Calculated properties

crystal; space group; method; remark; total magnetic moment [μB per formula unit]
BaSr2Fe3O9; P-3m1; PBEsol; another spin order may be lower; 10.31
LaZrTa3O11; C2; r2SCAN+rVV10; -; 0.00
Cu4Ge3O8(AsO4); Pmm2; r²SCAN; -; 0.00
UCu2Si2; P4/nmm; PBEsol; another spin order may be lower; 2.15
Ir2RhCo2; Cmcm; HSE06; "doubtful: the cell isn't fully relaxed; another spin order may be lower"; 5.17
BaMg2P2; I4/mmm; r²SCAN; -; 0.00
BaAg(SeO3)2; C2/c; r²SCAN; -; 0.00
Ag2PdI6; P-31m; r2SCAN+rVV10; -; 0.00
EuNiIn4; Cmcm; r²SCAN; -; 0.00
RbAgBi2O4; P-3m1; r²SCAN; -; 0.00
BiTaSe2; P-6m2; r2SCAN+rVV10; -; 0.00
VCl2F; C2/m; r2SCAN+U+rVV10; -; 0.00
Fe2CoGa; P4/mmm; revPBE; -; 6.13
Sr5Ca3Mn4Fe4O24; Cm; r2SCAN+U; -; 22.01
Hf2Co2Ga; Immm; r²SCAN; -; 1.56
Rb2NiP2; Cmcm; r²SCAN; -; 0.6
Co3V3O8; Imm2; r²SCAN; -; 4.00
Mn3Ni; I4/mmm; PBEsol+SOC; -; 1.23
Rb3Sb2Cl9; P-3m1; r2SCAN+rVV10; -; 0.00
Li3MnAl2O6; P-1; r2SCAN+U; -; 4.00
Ti3MoMn4; Fmmm; r²SCAN; another spin order may be lower; 1.24
ZnGaSe2; P-3m1; r2SCAN+rVV10; -; 0.00
SnMn3STe3; P3m1; HSE06; another spin order may be lower; 15.00
Fe4Ni; I4/mmm; PBEsol; another spin order may be lower; 10.82